DFT results

Compound; Symmetry; Method; Result; measured
triclinic SeS; P1; r2SCAN and r2SCAN+rVV10; "optical permittivity ε_opt 7.31; ε_0 − ε_∞ 0.49; index of refraction 2.70; double refraction 0.860; sub-bandgap reflectance 0.212; optical polarizability 8.32 Å³ per formula unit"; -
tetragonal K3O3N; I4cm; r2SCAN; "optical permittivity ε_opt 5.19; ε_0 − ε_∞ 5.54; index of refraction 2.28; double refraction 0.052; sub-bandgap reflectance 0.152; optical polarizability 18.5 Å³ per formula unit"; -
monoclinic ScLiGe2O6; P21/c; HSE06; "optical permittivity ε_opt 3.19; index of refraction 1.79; double refraction 0.005; sub-bandgap reflectance 0.080; optical polarizability 11.8 Å³ per formula unit"; -
MoO3; Cmcm; r2SCAN; "optical permittivity ε_opt 5.08; ε_0 − ε_∞ 51.4; index of refraction 2.25; double refraction 0.515; sub-bandgap reflectance 0.148; optical polarizability 7.86 Å³ per formula unit"; MoO3 (Pnma): electronic permittivity = 5.31, refractive index = 2.3
half-Heusler PtGdSb; -; r2SCAN and HSE06; "optical permittivity ε_opt 16.1; ε_0 − ε_∞ 1.27; index of refraction 4.01; double refraction 0.000; sub-bandgap reflectance 0.361; optical polarizability 14.5 Å³ per formula unit"; -
triclinic Gd2Ge2O7; P1; r2SCAN and HSE06; "optical permittivity ε_opt 3.52; ε_0 − ε_∞ 11.7; index of refraction 1.88; double refraction 0.033; sub-bandgap reflectance 0.093; optical polarizability 15.7 Å³ per formula unit"; Gd2Ge2O7 (phase not stated): refractive index = 1.922
rhombohedral BeZnS2; R3m; r2SCAN; "optical permittivity ε_opt 5.19; ε_0 − ε_∞ 2.82; index of refraction 2.28; double refraction 0.028; sub-bandgap reflectance 0.152; optical polarizability 9.45 Å³ per formula unit"; -
monoclinic TaGaSrO5; C2/c; r2SCAN; "optical permittivity ε_opt 3.87; ε_0 − ε_∞ 18.7; index of refraction 1.97; double refraction 0.059; sub-bandgap reflectance 0.106; optical polarizability 12.7 Å³ per formula unit"; -
orthorhombic ZrBa3F10; Cmcm; r2SCAN; "optical permittivity ε_opt 2.45; ε_0 − ε_∞ 8.38; index of refraction 1.57; double refraction 0.029; sub-bandgap reflectance 0.049; optical polarizability 17.3 Å³ per formula unit"; -
γ-MgH2; Pbcn; r2SCAN; "optical permittivity ε_opt 3.71; ε_0 − ε_∞ 6.18; index of refraction 1.93; double refraction 0.020; sub-bandgap reflectance 0.100; optical polarizability 3.36 Å³ per formula unit"; MgH2 (P42/mnm): refractive index = 1.96 (at 589 nm, greatest principal value)
AlSiP; R3m; HSE06; "optical permittivity ε_opt 8.74; index of refraction 2.96; double refraction 0.052; sub-bandgap reflectance 0.245; optical polarizability 10.6 Å³ per formula unit"; -
trigonal TiBr2; P-3m1; r2SCAN+U+rVV10 and HSE06; "optical permittivity ε_opt 3.79; ε_0 − ε_∞ 1.12; index of refraction 1.95; double refraction 0.221; sub-bandgap reflectance 0.103; optical polarizability 9.38 Å³ per formula unit"; -
rhombohedral SrHfB2O6; R-3; r2SCAN; "optical permittivity ε_opt 3.13; ε_0 − ε_∞ 7.69; index of refraction 1.77; double refraction 0.131; sub-bandgap reflectance 0.077; optical polarizability 12.0 Å³ per formula unit"; -
OsSbTe; P21/c; r2SCAN; "optical permittivity ε_opt 17.5; ε_0 − ε_∞ 8.94; index of refraction 4.19; double refraction 0.273; sub-bandgap reflectance 0.377; optical polarizability 13.6 Å³ per formula unit"; -
rhombohedral Bi3NdO6; R3; r2SCANh; "optical permittivity ε_opt 5.37; min. optical phonon freq. (Γ point) 79 cm-1; maximum zone-center phonon frequency with LO-TO splitting 582 cm-1"; -
LiFe(PO4)(OH); P-1; HSE06; "optical permittivity ε_opt 3.27; index of refraction 1.81; double refraction 0.067; sub-bandgap reflectance 0.083; optical polarizability 9.01 Å³ per formula unit"; refractive index = 1.807 (tavorite, at 589 nm, mean index, natural mineral, minor Mn)